Computed values

Calculations on tetragonal ordered ZnSn0.5Si0.5As2 (I-42m) (at 300 K) with DFT-r2SCAN yield a lattice thermal conductivity within one 100 nm grain (a) of 7.2 W/(m K), a lattice thermal conductivity within one 100 nm grain (b) of 7.2 W/(m K) and a lattice thermal conductivity within one 100 nm grain (c) of 5.1 W/(m K).